Calculated properties

Q: What does r2SCAN+rVV10 give for amorphous Zr66Sr18Al16 oxide (remark: a learned potential made the glass)?
A: The vibrational entropy at 300 K is 2.32 k_B per atom and the zero-point energy is 68.3 meV/atom.